First-principles data

* orthorhombic W2C: r2SCAN crystal density 16.89 g/cm³, formation energy ΔE_cp relative to the most competing phases 110 meV per atom, cohesive energy 7.86 eV per atom, Fermi-level density of states 0.45 per eV per atom; vs observed: W2C (hexagonal): cohesive energy = 8.44 eV per atom (atomization energy from thermochemical data at 298 K); W2C (phase not stated): density = 17.2 g/cm³ (298 K)
* MnRh2Te2Se2 [C2/m, No. 12]: r2SCAN nearest-neighbour bond length d(Rh–Se) 2.60 Å, nearest-neighbour bond length d(Rh–Te) 2.60 Å, nearest-neighbour bond length d(Mn–Se) 2.67 Å